Computed values

Q: What does r2SCAN+rVV10 give for a configurationally random alloy of AlSb1−xPx (x = 0.109) in F-43m?
A: The mean nearest-neighbour Al–Sb distance is 2.66 Å and the mean nearest-neighbour Al–P distance is 2.43 Å.

Q: What does AM05 give for PbMgSnSe3 in Imm2 (remark: doubtful)?
A: The reciprocal of the direction-averaged inverse hole effective mass is 0.187 m₀.

Q: What does HSE06 give for Cs4TiF10 in C2?
A: The calculated bandgap is 3.49 eV.

Q: What does r2SCAN give for AlIn2Zr in I-4m2?
A: The optical absorption per unit volume of a small spherical particle in water between 400 and 700 nm is 7.5 μm²/μm³ and the optical absorption per unit volume of a small spherical particle in water between 700 and 1350 nm is 4.5 μm²/μm³.

Task: estimate the r2SCAN result for Br2Cu2S in C2/m.
Answer: imaginary part of the interband dielectric function at 0.5 eV 18, imaginary part of the interband dielectric function at 0.75 eV 15, imaginary part of the interband dielectric function at 1 eV 7.8, imaginary part of the interband dielectric function at 1.25 eV 5.3, imaginary part of the interband dielectric function at 1.5 eV 1.5 and imaginary part of the interband dielectric function at 2 eV 1.4

Q: What does r2SCAN give for Mn2Se4Si olivine (for T = 300 K)?
A: The cubic anharmonicity of the forces at classical thermal amplitudes as a percentage of the harmonic term is 19, the % of heat-carrying phonon scattering from 4ph processes is 8 and the percentage contribution of tunneling to thermal conductivity is 16.

Task: estimate the r2SCAN with HSE06 band edges result for Y vacancy in LuYO2(O2) in Cm (remark: further charges may be stable).
Answer: ZPL (e⁻ capture at q = -2) 3.43 eV, relaxation energy for electron capture in charge state -2 1.23 eV, mean phonon energy of the q → q − 1 electron-capture transition with q = -2 88 meV, lower bound on the Huang–Rhys factor S for electron capture in charge state -2 13.9, classical energy barrier to non-radiative electron capture by the defect in charge state -2 0.99 eV and photoluminescence peak energy for radiative recombination of a conduction-band electron with the defect in charge state -2 2.21 eV

Task: estimate the r2SCAN result for Ta4Co5Sb5 in I-4.
Answer: ∂Eg/∂p 5.1 meV/GPa, calculated bandgap volume deformation potential αV -0.81 eV, calculated logarithmic volume derivative of the minimum direct bandgap -1.04 eV and bulk modulus B 160 GPa

Q: What does PBEsol give for the (10-13) surface of LuScVMoC4 in P-6m2?
A: The surface energy is 2.30 J m⁻².

Task: estimate the r2SCAN+rVV10 result for FeHo7I12 in R-3.
Answer: absolute difference between majority- and minority-spin VBM energies 0.12 eV and E_CBM(opposite spin) − E_CBM 0.05 eV

Q: What does r2SCAN give for HLaO5S in P2_1/c?
A: The energy above the convex hull is 0.0 meV/atom, the cohesive energy is 5.23 eV atom⁻¹ and the theoretical density is 4.33 g/cm3.

Q: What does r2SCAN give for InNbO6Ti in P-31c?
A: The calculated bandgap is 3.01 eV.

Task: estimate the r2SCAN result for Ni3Te2 in P2_1/m.
Answer: formation enthalpy -0.15 eV atom⁻¹

Q: What does r2SCAN+rVV10 give for C6H18Cl4P2Si in P21/c?
A: The elastic tensor component C44 is 7.1 GPa, the elastic tensor component C55 is 7.0 GPa, the elastic tensor component C66 is 7.4 GPa, the elastic tensor component C15 is -0.3 GPa, the elastic tensor component C25 is -1.5 GPa and the elastic tensor component C35 is 0.0 GPa.

Q: What does r2SCAN give for C2CeNi in Amm2 (remark: the magnetic order is undecided)?
A: The net magnetic moment μ is 0.00 μ_B/atom.

Task: estimate the r2SCAN+rVV10 result for PdGeTe4 in P2/m.
Answer: formation enthalpy -0.17 eV atom⁻¹

Q: What does r2SCAN give for FeInNb6 in Pm-3?
A: The formation enthalpy is 0.00 eV atom⁻¹.

Task: estimate the r2SCAN+D3(BJ) result for a (001)-oriented surface of MoV3 in Cmcm (t_film = 4.3 Å).
Answer: WF 4.71 eV

Task: estimate the r2SCAN result for Ba7Zr(BO3)6 in R-3 (at 300 K).
Answer: median MFP of heat-carrying phonons 12 nm, thermal-conductivity-weighted median phonon group velocity 2.0 km/s and median heat-carrier lifetime 6.7 ps

Q: What does HISS give for AlFe2Hf in Fm-3m (uniaxial strain ε = +1% along [110])?
A: The density of states N(E) averaged over approximately EF ± 0.2 eV is 0.384 states/eV per atom, the spin polarisation of the electronic states near the Fermi level is -99.09 % and the largest local magnetic moment (spin contribution) is 0.690 μB.

Task: estimate the r2SCAN+rVV10 result for orthorhombic PbO(100) with a cubic Fe(110) overlayer (remark: this method failed a lab check: work of separation).
Answer: work of separation (WoS) 0.93 J m⁻²

Task: estimate the HSE06 result for ScPdCoIn in F-43m.
Answer: volume 16.9 Å3/atom

Task: estimate the HSE06 result for β-P2W.
Answer: density of states N(E) averaged over approximately EF ± 0.2 eV 0.138 states/eV per atom

Task: estimate the r2SCAN+U result for the (10-1) surface of AgCrF4 in P21/c (ending in F over F and AgCr).
Answer: surface energy 0.72 J m⁻²

Q: What does r2SCAN give for As on Al's site in amorphous HfAl2O5 (mean over sites) (remark: the same calculation in HSE06 failed its lab check; a learned potential made the glass)?
A: The (2+/+) thermodynamic transition level above the valence band edge is 1.79 eV, the (+/0) thermodynamic transition level above the valence band edge is 0.86 eV, the acceptor ionization energy (0/−) is 3.40 eV and the (2+/0) thermodynamic transition level above the valence band edge is 1.33 eV.

Q: What does r2SCAN give for Ca4HfN4 in P-1?
A: The effective hole mass 12° away from the [1−10] direction is 1.6 m₀, the effective hole mass 5° away from the [110] direction is 2.7 m₀ and the mh at 11° to the (001) plane normal is 9.0 m₀.

Q: What does r2SCAN give for Mg2CdZn2Se5 in R3m (+1.5% biaxial strain in the (0001) plane)?
A: The lowest zone-centre optic mode frequency (negative when imaginary) is 32.46 1/cm, the relative permittivity εr (electronic contribution, averaged over directions) is 5.516 and the mean long-wavelength refractive index is 2.349.

Q: What does r2SCAN give for BeGeNa2O4 in P2_1/c?
A: The average Bader charge of Na is 0.87 e, the average Bader charge of Be is 1.76 e, the average Bader charge of Ge is 2.43 e and the average Bader charge of O is -1.48 e.

Q: What does HSE06+D3 give for inverse spinel CuFe2O4 in Imma (remark: D3 may have made this false)?
A: The low-frequency dielectric constant is 14.9.
Experimentally, CuFe2O4 (phase not stated) has a static permittivity of 11.1 (298 K, magnitude, at 172.5 MHz).

Task: estimate the r2SCAN + SOC result for n-type conduction in hydrophilite (CaCl2).
Answer: thermopower S with 1e+18 carriers/cm³ at 600 K -605 μV K⁻¹, thermopower S with 1e+19 carriers/cm³ at 600 K -408 μV K⁻¹, thermopower S with 1e+20 carriers/cm³ at 600 K -226 μV K⁻¹ and thermopower S with 1e+21 carriers/cm³ at 600 K -122 μV K⁻¹

Task: estimate the r2SCAN result for CrP8W3 in Cm.
Answer: net magnetic moment μ 0.00 μ_B/atom

Task: estimate the r2SCAN result for Ga2La2Zn in C2/m.
Answer: G-modulus 29.9 GPa, elastic modulus 76.1 GPa, Poisson ratio 0.28, theoretical density 6.51 g/cm3, bulk modulus B 56.0 GPa and universal elastic anisotropy index 1.4